According to SevenNet-l3i5 (machine-learned potential), monoclinic Pb₃Mg₃S₂Se₄ in Cm, No. 8 has a cell volume V of 753.0 Å³ and a number of atoms in the cell of 24. According to PET-OMAD-S (machine-learned potential), trigonal Ga₂PAs in P3m1, No. 156 has a unit cell volume of 256.5 Å³ and a number of formula units Z of 3. According to DFT (r2SCAN), monoclinic V₂Mo₂C₃ in C2/m, No. 12 has a unit cell volume of 148.0 Å³ and a number of atoms in the cell of 14. According to DFT (LDA), monoclinic SiGeN₂O in P2₁, No. 4 has a volume of the conventional unit cell (Z = 2) of 124.3 Å³ and a volume per atom of 12.43 Å³.